Computed values

We ran r²SCAN+rVV10 on PdRhSr6 (C2/m, monoclinic) and found that its plasma frequency is 2.41 eV, its Fermi-surface rms average of v_F is 4.06 ×10⁵ m/s, its resistivity–mean free path product (ρλ) is 36.8 ×10⁻¹⁶ Ω m², its min. plasma freq. is 2.13 eV, its largest principal plasma frequency is 2.77 eV and its resistivity × MFP along the best axis is 27.1 ×10⁻¹⁶ Ω m².
When PtPd2Ca8 (Cm, monoclinic) is calculated with DFT-r2SCAN, the plasma frequency is 2.56 eV, the Fermi-surface rms average of v_F is 4.21 ×10⁵ m/s, the resistivity–mean free path product (ρλ) is 33.2 ×10⁻¹⁶ Ω m², the min. plasma freq. is 2.32 eV, the largest principal plasma frequency is 2.76 eV and the resistivity × MFP along the best axis is 27.5 ×10⁻¹⁶ Ω m².
When Ni2Mg3Si (Fd-3m, cubic) is calculated with DFT-r2SCAN, the plasma frequency is 4.32 eV, the Fermi-surface rms average of v_F is 4.98 ×10⁵ m/s and the resistivity–mean free path product (ρλ) is 13.8 ×10⁻¹⁶ Ω m².
When Co2Zr2Mg (Immm, orthorhombic) is calculated with DFT-r2SCAN, the plasma frequency is 3.12 eV, the Fermi-surface rms average of v_F is 3.36 ×10⁵ m/s, the resistivity–mean free path product (ρλ) is 18.2 ×10⁻¹⁶ Ω m², the min. plasma freq. is 2.43 eV, the largest principal plasma frequency is 3.69 eV and the resistivity × MFP along the best axis is 13.9 ×10⁻¹⁶ Ω m².
We ran DFT-r2SCAN on In5NbZr6 (Cmmm, orthorhombic) and found that its plasma frequency is 2.59 eV, its Fermi-surface rms average of v_F is 3.01 ×10⁵ m/s, its resistivity–mean free path product (ρλ) is 23.9 ×10⁻¹⁶ Ω m², its min. plasma freq. is 2.21 eV, its largest principal plasma frequency is 2.82 eV and its resistivity × MFP along the best axis is 19.9 ×10⁻¹⁶ Ω m².
We ran DFT-r2SCAN on Pt2IrNi (R3m, rhombohedral) and found that its plasma frequency is 5.84 eV, its Fermi-surface rms average of v_F is 4.41 ×10⁵ m/s, its resistivity–mean free path product (ρλ) is 7.02 ×10⁻¹⁶ Ω m², its min. plasma freq. is 3.07 eV, its largest principal plasma frequency is 6.81 eV and its resistivity × MFP along the best axis is 5.28 ×10⁻¹⁶ Ω m².
When Mn3Pd2Pt3 (Cmmm) is calculated with DFT-r2SCAN, the plasma frequency is 4.28 eV, the Fermi-surface rms average of v_F is 4.53 ×10⁵ m/s, the resistivity–mean free path product (ρλ) is 14.0 ×10⁻¹⁶ Ω m², the min. plasma freq. is 4.13 eV, the largest principal plasma frequency is 4.37 eV and the resistivity × MFP along the best axis is 13.0 ×10⁻¹⁶ Ω m².
We ran DFT-r2SCAN on BaSrGe3 (Cmmm) and found that its plasma frequency is 2.05 eV, its Fermi-surface rms average of v_F is 4.71 ×10⁵ m/s, its resistivity–mean free path product (ρλ) is 57.8 ×10⁻¹⁶ Ω m², its min. plasma freq. is 0.74 eV, its largest principal plasma frequency is 3.38 eV and its resistivity × MFP along the best axis is 22.3 ×10⁻¹⁶ Ω m².
When Rh4PrB4 (P42/nmc, tetragonal) is calculated with DFT-r2SCAN, the plasma frequency is 3.53 eV, the Fermi-surface rms average of v_F is 3.28 ×10⁵ m/s, the resistivity–mean free path product (ρλ) is 14.6 ×10⁻¹⁶ Ω m², the min. plasma freq. is 2.62 eV, the largest principal plasma frequency is 3.90 eV and the resistivity × MFP along the best axis is 12.2 ×10⁻¹⁶ Ω m².
We ran DFT-r2SCAN on Ni6Ce6P17 (I-43m, cubic) and found that its plasma frequency is 1.20 eV, its Fermi-surface rms average of v_F is 1.55 ×10⁵ m/s, its resistivity–mean free path product (ρλ) is 64.9 ×10⁻¹⁶ Ω m² and its current spin polarization is -11 %.
When Ru3Fe3MgP4 (P-6m2, hexagonal) is calculated with DFT-r2SCAN, the plasma frequency is 1.74 eV, the Fermi-surface rms average of v_F is 1.99 ×10⁵ m/s, the resistivity–mean free path product (ρλ) is 35.5 ×10⁻¹⁶ Ω m², the min. plasma freq. is 1.55 eV, the largest principal plasma frequency is 2.06 eV and the resistivity × MFP along the best axis is 24.5 ×10⁻¹⁶ Ω m².
We ran DFT-r2SCAN on CoYLa2Sr (P4/mmm, tetragonal) and found that its plasma frequency is 2.81 eV, its Fermi-surface rms average of v_F is 3.54 ×10⁵ m/s, its resistivity–mean free path product (ρλ) is 22.9 ×10⁻¹⁶ Ω m², its min. plasma freq. is 2.70 eV, its largest principal plasma frequency is 2.87 eV and its resistivity × MFP along the best axis is 22.6 ×10⁻¹⁶ Ω m².
When AlMg4La15 (P4/mmm, tetragonal) is calculated with DFT-r2SCAN, the plasma frequency is 2.29 eV, the Fermi-surface rms average of v_F is 2.42 ×10⁵ m/s, the resistivity–mean free path product (ρλ) is 24.8 ×10⁻¹⁶ Ω m², the min. plasma freq. is 2.12 eV, the largest principal plasma frequency is 2.38 eV and the resistivity × MFP along the best axis is 23.1 ×10⁻¹⁶ Ω m².
We ran DFT-r2SCAN on Pd2Ni2ZrHf2P4 (Pm, monoclinic) and found that its plasma frequency is 1.12 eV, its Fermi-surface rms average of v_F is 2.14 ×10⁵ m/s, its resistivity–mean free path product (ρλ) is 97.5 ×10⁻¹⁶ Ω m², its min. plasma freq. is 0.90 eV, its largest principal plasma frequency is 1.31 eV and its resistivity × MFP along the best axis is 81.8 ×10⁻¹⁶ Ω m².
When InSrBa4 (P4/mmm, tetragonal) is calculated with DFT-r2SCAN, the plasma frequency is 1.66 eV, the Fermi-surface rms average of v_F is 3.87 ×10⁵ m/s, the resistivity–mean free path product (ρλ) is 79.0 ×10⁻¹⁶ Ω m², the min. plasma freq. is 0.07 eV, the largest principal plasma frequency is 2.03 eV and the resistivity × MFP along the best axis is 52.7 ×10⁻¹⁶ Ω m².
We ran DFT-r2SCAN on ZnZrMg2 (Pmmm, orthorhombic) and found that its plasma frequency is 3.81 eV, its Fermi-surface rms average of v_F is 4.94 ×10⁵ m/s, its resistivity–mean free path product (ρλ) is 17.8 ×10⁻¹⁶ Ω m², its min. plasma freq. is 2.90 eV, its largest principal plasma frequency is 4.89 eV and its resistivity × MFP along the best axis is 10.9 ×10⁻¹⁶ Ω m².